Calculated properties

r2SCAN+rVV10 gives cubic HfO<sub>2</sub> (110) (distorted by relaxation)/hexagonal Ti (0001) (remark: this method missed its lab check) a static permittivity of the film's bulk crystal along the normal of 31.9 and an electronic permittivity of the film's bulk crystal along the normal of 4.93.